DFT results

formula, symmetry, method, result
ordered Ba0.25Sr0.75LaNSe, "P1, No. 1", DFT-PBEsol, volume of the unit cell (16 atoms) 428.6 Å³
Ta2Ni3Rh, Amm2, DFT-r2SCAN, conventional cell volume (Z = 2) 163.2 Å³
zinc-blende ScN, F-43m, LAK, cell volume 119.5 Å³; number of formula units Z 4; volume per atom 14.94 Å³
AlAsSeZn, "Pmm2, No. 25", r2SCAN+rVV10, unit cell volume 181.4 Å³; number of atoms in the cell 8
AsCuIn2Te2, "I-4m2, No. 119", r2SCAN+rVV10, unit cell volume (12 atoms) 352.1 Å³; volume per atom 29.34 Å³
BaBiCuSb, "I4/mmm, No. 139", DFT-r2SCAN, volume of the conventional unit cell 482.9 Å³; number of atoms in the cell 16
Ag4MgTi, "Cmmm, No. 65", r2SCAN+SOC, unit cell volume (12 atoms) 205.1 Å³
ordered Al1.75In0.25O3, "Pm, No. 6", DFT-PBEsol, cell volume V (20 atoms) 229.6 Å³; volume per atom 11.48 Å³
Al3Cu2Ir, "P-3m1, No. 164", DFT-r2SCAN, unit-cell volume (Z = 1) 78.87 Å³; volume per atom 13.15 Å³
TiNbRu2, P4/mmm, DFT-PBE, volume of the unit cell (4 atoms) 60.92 Å³
alpha-FeSi2, -, MACE-MPA-0 (machine-learned potential), cell volume 37.94 Å³; number of atoms in the cell 3
CuLiTe, "P4/nmm, No. 129", DFT-r2SCAN, unit cell volume 114.8 Å³; number of formula units Z 2
InGa2Al2P5, Imm2, vdW-DF-cx, cell volume 435.7 Å³; number of atoms in the cell 20; volume per atom 21.79 Å³
CuMgZnZr, "F-43m, No. 216", PET-MAD-S 1.6 (machine-learned potential), volume of the conventional unit cell 264.6 Å³; number of formula units Z 4
FO3ScSr2, "P4/nmm, No. 129", SevenNet-0 (machine-learned potential), cell volume (Z = 2) 217.6 Å³
CoCuMn2Sb2, "P-4m2, No. 115", DFT-r2SCAN, unit cell volume 104.6 Å³; number of atoms in the cell 6; volume per atom 17.44 Å³
BaBrPSr, "R3m, No. 160", N12, "unit cell volume (hexagonal axes, 12 atoms) 402.9 Å³; volume per atom 33.58 Å³"
CuNiY, "P-6m2, No. 187", DFT-PBEsol, volume of the unit cell 51.38 Å³; number of atoms in the cell 3
Cr3InN, Pm-3m, MACE-MPA-0 (machine-learned potential), cell volume V 60.68 Å³; number of formula units Z 1
MoN3Ta2, "P-6m2, No. 187", DFT-PBE, volume of the unit cell 64.45 Å³; number of formula units Z 1; volume per atom 10.74 Å³
Ti3Ni4, I4/mmm, BEEF-vdW, cell volume 186.1 Å³; number of formula units Z 2; volume per atom 13.29 Å³
TaVP2O10, P4mm, DFT-r2SCAN, unit cell volume (14 atoms) 162.3 Å³; volume per atom 11.60 Å³
Ca6SnO8, Fm-3m, r2SCANh, unit-cell volume (60 atoms) 859.2 Å³
MgNi2Sb, "Immm, No. 71", GAM, unit-cell volume 115.5 Å³; number of formula units Z 2; volume per atom 14.44 Å³